| compound | space group | case | theory | remark | result |
|---|---|---|---|---|---|
| NaCaMgFeSi4O12 | No. 5 | - | r2SCAN+U | - | field gradient Vzz (Na) 1.13 ×10²¹ V/m²; field gradient's asymmetry (Na) 0.37; quadrupole coupling size (Na) 2.85 MHz; highest NQR line (Na) 1.45 MHz; field gradient Vzz (Ca) 4.72 ×10²¹ V/m²; field gradient's asymmetry (Ca) 0.56 |
| ZnSO4 (zinc sulfate) | No. 62 | hole transport | HSE06 with spin–orbit coupling | - | Seebeck coefficient at 900 K (doping 1e+18 per cm³) 806 μV/K; Seebeck coefficient at 900 K (doping 1e+19 per cm³) 608 μV/K; Seebeck coefficient at 900 K (doping 1e+20 per cm³) 409 μV/K; Seebeck coefficient at 900 K (doping 1e+21 per cm³) 213 μV/K |
| Ta-Ru-Fe compound TaRuFe4 | No. 216 | - | PBEsol+DMFT | - | largest lasting moment of a d shell in the paramagnet 1.233 μB; largest instantaneous moment of a d shell 2.129 μB; mass enhancement of the quasiparticles 2.751 |
| a-Si2N2O | - | holes trapped by the film itself, averaged over sites | HSE06 | this method failed its lab check in oxides; a learned potential made the glass | transition level above valence band (+1/0) 0.44 eV; transition level below conduction band (+1/0) 4.25 eV |
| CsFeCl3·2H2O | No. 54 | - | r2SCAN+U shifted to the HSE06 gap | - | refractive index at 589 nm (along a) 1.72; refractive index at 589 nm (along b) 1.65; refractive index at 589 nm (along c) 1.69 |
| yttrium gold telluride (YAuTe2) | No. 8 | - | r2SCAN+rVV10 shifted to the HSE06 gap | - | calculated onset above band gap 0.30 eV; onset of direct absorption at 10 per μm 1.91 eV; direct absorption at 589 nm 17 per μm; efficiency of an ideal solar cell 0.5 μm thick by direct absorption 14.3 % |
| gamma-CaCl2·4H2O | - | - | HSE06 | - | calculated band gap 6.94 eV |
| C8H7NdO9 | P-1 | - | r2SCAN+rVV10 | - | bulk over shear modulus 1.83; longitudinal sound speed 5.00 km/s; transverse sound speed 2.81 km/s; mean sound speed 3.13 km/s; Debye temperature 440 K; minimum lattice thermal conductivity 1.3 W/(m K) |
| Ca3Mg2 | Fdd2 | - | r2SCAN | - | resistivity times mean free path along worst axis 17.6 ×10⁻¹⁶ Ω m² |
| VCd3Zn4Sn8Sb16 | No. 1 | - | r2SCAN+rVV10 | the magnetic order is undecided | net magnetic moment 0.09 μB/atom |
| Co2PdPt4 | I4mm | - | PBEsol | - | density 17.28 g/cm³; mean distance to the nearest neighbour 2.624 Å; lattice constant a 2.699 Å; lattice constant c 26.51 Å; mean distance from the Pt site to its 12 nearest neighbours 2.720 Å |
| Ni2IrZn8 | C2/m | - | r2SCAN | - | interband ε2 (3 eV) 16; interband ε2 (5 eV) 9.2 |